Simulation summary

DFT-r2SCAN run on HfGeS (space group #129) finished: formation enthalpy = -1.18 eV per atom
optB88-vdW run on Nb2SnPb3 intermetallic (space group #43) (remark: doubtful: it includes the strain energy of another functional's geometry) finished: formation enthalpy = 0.09 eV per atom
DFT-r2SCAN run on SrLaCuSbO6 (space group #7) finished: formation enthalpy = -2.35 eV per atom
DFT-r2SCAN run on RbZn4AsP2 (space group #123) finished: formation enthalpy = -0.39 eV per atom
DFT-r2SCAN run on ZrGeO4 (space group #31) finished: formation enthalpy = -2.67 eV per atom
DFT-PBEsol run on AlIn3Ga4N6Sb2 (space group #6) finished: formation enthalpy = -0.17 eV per atom
DFT-r2SCAN run on TaNbAu6Zn4 intermetallic (space group #123), (2+2) SL finished: formation enthalpy = -0.19 eV per atom
DFT-PBEsol run on calcium praseodymium sulfide CaPr2S3 (space group #164) finished: formation enthalpy = -2.17 eV per atom
DFT-r2SCAN run on Ti2Pd2InAl intermetallic (space group #187) finished: formation enthalpy = -0.57 eV per atom
DFT-r2SCAN run on SrCuTeO6 (space group #149) finished: formation enthalpy = -1.42 eV per atom
DFT-r2SCAN run on sodium lithium osmium oxide Na2Li2OsO6 (space group #162) finished: formation enthalpy = -1.61 eV per atom
DFT (LDA) run on MgBeSn2P2As2 (space group #1) (remark: doubtful: it includes the strain energy of another functional's geometry) finished: formation enthalpy = -0.22 eV per atom